Simulation summary

When Ca2O8Zr3 (P-1) is calculated with r²SCAN, the volume of the conventional unit cell (13 atoms) is 181.2 Å³.
We ran r²SCAN on N2NbY (P63/mmc) and found that its volume of the conventional unit cell (Z = 2) is 97.36 Å³.
When AgAs2In3Te2 (P-4m2) is calculated with r²SCAN, the unit-cell volume is 249.5 Å³ and the number of atoms in the cell is 8.
We ran PBE+U on CoIrNaO4 (P4122) and found that its unit cell volume is 331.5 Å³ and its number of atoms in the cell is 28.
We ran PBEsol on AlGaN2 (P3m1) and found that its cell volume is 131.1 Å³, its number of formula units Z is 3 and its volume per atom is 10.92 Å³.
We ran rev-vdW-DF2 on BiLiTe2 (P3m1) and found that its cell volume V (4 atoms) is 129.5 Å³ and its volume per atom is 32.37 Å³.
We ran LDA on Ca2GeSnTe4 (P2/m) and found that its cell volume is 236.7 Å³ and its number of formula units Z is 1.
We ran PBEsol+SOC on PPtSr (P63/mmc) and found that its volume of the unit cell is 129.1 Å³, its number of atoms in the cell is 6 and its volume per atom is 21.51 Å³.
When tetragonal SrTiO3 (I4/mcm) is calculated with SevenNet-0 (machine-learned potential), the volume of the conventional unit cell (20 atoms) is 245.1 Å³.
When α-tungsten hemicarbide (P-3m1) is calculated with optB88-vdW, the conventional cell volume is 38.02 Å³ and the number of atoms in the cell is 3.
When ordered MoSSe0.5Te0.5 (P3m1) is calculated with PET-MAD-S 1.6+D3(BJ) (machine-learned potential), the unit cell volume is 120.9 Å³ and the number of atoms in the cell is 6.
When CaCo7O12 (Im-3) is calculated with PBEsol (remark: not the ground state), the volume of the unit cell (40 atoms) is 348.8 Å³.
When C15 Au2Na is calculated with PET-OMAD-S (machine-learned potential), the volume of the unit cell (24 atoms) is 473.7 Å³.
We ran optB88-vdW on Ag2KPS4 (I-42m) and found that its unit cell volume is 366.3 Å³ and its number of atoms in the cell is 16.
We ran r²SCAN on RhSnSr (C2/m) and found that its conventional cell volume (Z = 4) is 314.4 Å³.
We ran PET-OMat-S (machine-learned potential) on Sr2SbVO6 (Pm) and found that its cell volume (Z = 1) is 161.8 Å³.
When ordered AgAl0.5Ga0.5S2 (I-4) is calculated with AM05, the volume of the unit cell (16 atoms) is 335.4 Å³.
When PtCuAl (P-3m1) is calculated with r2SCAN+SOC, the unit cell volume is 81.56 Å³ and the number of formula units Z is 2.
We ran PET-OMat-S (machine-learned potential) on MnFe2Al (I4/mmm) and found that its volume of the conventional unit cell is 91.73 Å³ and its number of formula units Z is 2.
When F4SrZn (Cmc21) is calculated with r2SCAN+rVV10, the volume of the unit cell (24 atoms) is 322.8 Å³.
When CuGaHf2Sb2 (P-4m2) is calculated with r²SCAN, the unit cell volume (6 atoms) is 124.6 Å³ and the volume per atom is 20.77 Å³.
When S4TeZn5 (I-4m2) is calculated with r²SCAN, the cell volume is 423.6 Å³, the number of formula units Z is 2 and the volume per atom is 21.18 Å³.
We ran HSE06 on BaBr6LaNa (P3) and found that its cell volume is 278.1 Å³, its number of atoms in the cell is 9 and its volume per atom is 30.90 Å³.
We ran PET-OMAD-S+D3(BJ) (machine-learned potential) on zinc tin nitride (R-3m) and found that its unit cell volume (hexagonal axes, Z = 3) is 130.2 Å³.
When AuZn5 (P21/m) is calculated with PET-MAD-S 1.6 (machine-learned potential) (remark: doubtful), the volume of the conventional unit cell is 176.6 Å³, the number of formula units Z is 2 and the volume per atom is 14.72 Å³.
We ran MACE-MPA-0 (machine-learned potential) on BGa2InN4 (P-4m2) and found that its volume of the unit cell (8 atoms) is 86.43 Å³.
We ran PET-OMat-S (machine-learned potential) on Ni6PtRu (Pmm2) and found that its conventional cell volume (Z = 1) is 94.94 Å³.
We ran rigid-ion Morse (force field) on GeO8Si3 (C2/m) and found that its unit cell volume is 206.7 Å³, its number of formula units Z is 2 and its volume per atom is 8.611 Å³.
When CuPt-ordered GaInAs2 (R3m) is calculated with PBE, the cell volume V (hexagonal axes) is 322.5 Å³ and the number of atoms in the cell is 12.
When N2SrZr (P4/nmm) is calculated with SCAN+rVV10, the unit-cell volume is 135.2 Å³ and the number of atoms in the cell is 8.
We ran HSE06 on aluminum triiodide (P21/c) and found that its cell volume is 848.0 Å³ and its number of atoms in the cell is 16.
When Ca3MnGe4As2 (P-3m1) is calculated with r²SCAN, the volume of the unit cell (Z = 2) is 476.0 Å³.